DFT results

crystal & symmetry & method & other spins edge below the valence band top [eV] & other spins edge above the conduction band bottom [eV] \\
\hline
Mn6OF11 & C2 & r²SCAN+U & 0.70 & 2.88 \\
Ce₃PuO₈ & Cmmm, no. 65 & r²SCAN+U & 0.80 & 0.07 \\
Eu4OCl6 & P63mc & r²SCAN+rVV10 & 4.20 & 0.44 \\
Mg3Ti4(PO4)6 & P-1 & r²SCAN+U & 2.44 & 0.58 \\
SrLa₂Co₃O₉ & P1, no. 1 & r²SCAN+U & 0.06 & 0.63 \\
Na₂LiTiF₆ & P2₁/c, no. 14 & r²SCAN+U & 4.58 & 0.65 \\
Ni₃CoF₈ & C222, no. 21 & r²SCAN+U & 0.69 & 0.01 \\
La₃PuO₆ & R3̄, no. 148 & r²SCAN+U & 3.10 & 0.14 \\
Cs₂Pd₃US₆ & Fmmm, no. 69 & r²SCAN+rVV10 & 0.86 & 0.45 \\
EuSnI₄ & P2/m, no. 10 & r²SCAN+rVV10 & 1.90 & 0.04 \\
NaCd2CrF8 & Cmmm & r²SCAN+U & 1.39 & 0.31 \\
C₁₈H₁₂CuN₆S₄ & P1̄, no. 2 & r²SCAN+rVV10 & 0.24 & 0.62 \\
Gd₃MoO₇ & Pnma, no. 62 & r²SCAN+U & 1.20 & 0.41 \\
Ba4CePu3O12 & Cm & r²SCAN+U & 1.45 & 0.02 \\
Rb4Ce3USe8 & R-3m & r²SCAN+rVV10 & 2.08 & 0.25 \\
ZnMnF₆ & P3̄1c, no. 163 & r²SCAN+U & 0.01 & 0.98 \\
Mg₃₀ZnNiO₃₂ & P4/mmm, no. 123 & r²SCAN+U & 0.66 & 0.66 \\
Ba₇Bi(BO₃)₆ & R3̄, no. 148 & r2SCAN & 0.54 & 3.59 \\
BaHgPaCl₆ & P3̄1c, no. 163 & r²SCAN+rVV10 & 0.94 & 0.39 \\
EuGa2Sb2O7 & R32 & r2SCAN & 3.51 & 0.03 \\
C₆H₁₆Cl₄CoN₂ & C2/c, no. 15 & r²SCAN+rVV10 & 0.86 & 2.36 \\
K₄MgPu₃O₁₂ & Im3̄m, no. 229 & r²SCAN+U & 1.02 & 1.11 \\
Ca₂YWO₆ & P2₁/c, no. 14 & r²SCAN+U & 2.52 & 0.40 \\
K2Na2Eu4Ta2O13 & C2/c & r2SCAN & 0.86 & 3.49 \\